{"formula": "CaLiPO4", "sg": "No. 159", "xc": "DFT-PBEsol", "net moment per formula unit [μB]": 0.00}
{"formula": "SrLiN", "sg": "No. 131", "xc": "r2SCAN+rVV10", "net moment per formula unit [μB]": 0.00}
{"formula": "FeRu", "sg": "No. 65", "xc": "DFT-PBE", "remark": "another spin order may be lower", "net moment per formula unit [μB]": 3.36}
{"formula": "MoTi4Ba5O15", "sg": "No. 65", "xc": "DFT-r2SCAN", "net moment per formula unit [μB]": 0.00}
{"formula": "spinel FeCrZnO4", "sg": "No. 74", "xc": "PBE+U", "net moment per formula unit [μB]": 2.00}
{"formula": "A15 V3Si", "sg": "No. 223", "xc": "revPBE", "net moment per formula unit [μB]": 0.00}
{"formula": "CuIrSi2", "sg": "No. 15", "xc": "DFT-r2SCAN", "net moment per formula unit [μB]": 0.00}
{"formula": "AuGd3O6", "sg": "No. 2", "xc": "DFT-r2SCAN", "remark": "the magnetic order is undecided", "net moment per formula unit [μB]": 7.0}
{"formula": "CuNpNO", "sg": "No. 129", "xc": "PBEsol+SOC", "remark": "another spin order may be lower", "net moment per formula unit [μB]": 2.65}
{"formula": "Mn2GeTaSe6", "sg": "No. 2", "xc": "r2SCAN+rVV10", "net moment per formula unit [μB]": 0.00}
{"formula": "ZrCeAs4", "sg": "No. 26", "xc": "DFT-r2SCAN", "net moment per formula unit [μB]": 0.00}
{"formula": "Fe5O8", "sg": "No. 12", "xc": "r2SCAN+rVV10", "net moment per formula unit [μB]": 18.00}
{"formula": "V2Mg6O9", "sg": "No. 162", "xc": "r2SCAN+U", "remark": "the magnetic order is undecided", "net moment per formula unit [μB]": 4.00}
{"formula": "AlGa2Zr", "sg": "No. 119", "xc": "DFT-r2SCAN", "net moment per formula unit [μB]": 0.00}
{"formula": "Pt8Y5Sr3", "sg": "No. 221", "xc": "DFT-r2SCAN", "net moment per formula unit [μB]": 0.00}
{"formula": "Sn6Cu3Rh8", "sg": "No. 148", "xc": "DFT-PBEsol", "net moment per formula unit [μB]": 0.00}